Calculated properties

Crystal & Symmetry & Functional & Longest distance from S to its first shell of neighbours [Å] \\
\hline
Cu2CoSnS4 & Fmm2 & GGA-PBEsol & 2.477 \\